crystal & symmetry & system & theory & remark & vacuum work function [eV] \\
\hline
Nd2AlGe6 & C2/m & (001) surface, ending in 4 Ge over Al & r2SCAN & - & 4.9 \\
HfBiTe & - & sheet, two layers, turned 180°, Te over Hf & SG4 & doubtful & 4.5 \\